Computed values

| compound | symmetry | method | remark | magnetization M [Bohr magnetons per atom] |
|---|---|---|---|---|
| SmTaO4 | P2_1/c | r2SCAN | 4f moments left out | 0.0 |
| Y2NiPt | Fm-3m | r2SCAN | - | 0.0 |
| CaB2O4 | C2 | r2SCAN | - | 0.0 |
| Gd3Ir7B2 | R-3m | r2SCAN | - | 1.8 |